Calculations on V₂IrC (space group P6₃/mmc) (spin-orbit: if heavy) with Eliashberg theory (on r2SCAN's linear response, with PBEsol's spin-orbit correction) yield a r2SCAN-based isotropic Migdal–Eliashberg critical temperature corrected for spin-orbit interaction where applicable of 0.4 K, a Tc (anisotropic Eliashberg, r2SCAN, any SOC correction included) of 0.5 K, a total EPC strength of 0.392, an ωln of 27.3 meV, a γ (r2SCAN, with SOC correction if any) of 8.29 mJ/(mol K²) and a clean-limit λL (r2SCAN, SOC-corrected where applicable) of 52 nm.
Calculations on PdBe2 (space group R-3m) (spin-orbit: if heavy) with isotropic Eliashberg theory in r2SCAN yield a r2SCAN-based isotropic Migdal–Eliashberg critical temperature corrected for spin-orbit interaction where applicable of 0.5 K.